Simulation summary

r2SCAN predicts that B$_5$O$_3$N$_3$ (space group P$\bar{6}$2m) has a conventional cell volume of 105.5 Å³ and a number of formula units Z of 1. PBEsol gives TiMnCu$_4$Ga$_2$ (space group P4/mmm) a conventional cell volume of 102.8 Å³ and a number of atoms in the cell of 8.